Computed values

Compound & Symmetry & Method & Result \\
\hline
Ca2Zn2Sn & Immm, #71 & r2SCAN meta-GGA & energy above hull 90 meV/atom; cohesive energy 2.51 eV/atom; states at Fermi level 0.36 per eV per atom; unenhanced Sommerfeld coefficient 4.30 mJ/(mol K²); density 4.55 g/cm³; formation energy with spin-orbit coupling -0.440 eV/atom \\
Cu2NpO4 & C2/m & r2SCAN meta-GGA & energy above hull 127 meV/atom; cohesive energy 5.25 eV/atom; states at Fermi level 0.33 per eV per atom; unenhanced Sommerfeld coefficient 5.39 mJ/(mol K²); density 7.92 g/cm³; formation energy with spin-orbit coupling -1.923 eV/atom \\
Sr2Co2CP2 & C2/m, #12 & r2SCAN meta-GGA & energy above hull 136 meV/atom; cohesive energy 4.54 eV/atom; states at Fermi level 0.43 per eV per atom; unenhanced Sommerfeld coefficient 7.07 mJ/(mol K²); density 5.00 g/cm³ \\
TiW5Cr6 & Immm, #71 & r2SCAN meta-GGA & energy above hull 147 meV/atom; cohesive energy 5.35 eV/atom; states at Fermi level 0.40 per eV per atom; unenhanced Sommerfeld coefficient 11.2 mJ/(mol K²); density 12.96 g/cm³; formation energy with spin-orbit coupling 0.113 eV/atom \\
Cu6CoGeS8 & F-43m, #216 & r2SCAN meta-GGA & energy above hull 22 meV/atom; cohesive energy 3.86 eV/atom; states at Fermi level 0.59 per eV per atom; unenhanced Sommerfeld coefficient 22.2 mJ/(mol K²); density 4.54 g/cm³ \\
SrRu2Si2 & I4/mmm & r2SCAN meta-GGA & energy above hull 23 meV/atom; cohesive energy 5.48 eV/atom; states at Fermi level 0.36 per eV per atom; unenhanced Sommerfeld coefficient 4.25 mJ/(mol K²); density 6.26 g/cm³ \\
CaYPdAu & Amm2, #38 & r2SCAN meta-GGA & energy above hull 36 meV/atom; cohesive energy 4.28 eV/atom; states at Fermi level 0.58 per eV per atom; unenhanced Sommerfeld coefficient 5.44 mJ/(mol K²); density 7.63 g/cm³; formation energy with spin-orbit coupling -0.860 eV/atom \\
CaCoGa2 & Cmcm, #63 & r2SCAN meta-GGA & energy above hull 125 meV/atom; cohesive energy 3.45 eV/atom; states at Fermi level 0.67 per eV per atom; unenhanced Sommerfeld coefficient 6.28 mJ/(mol K²); density 5.47 g/cm³ \\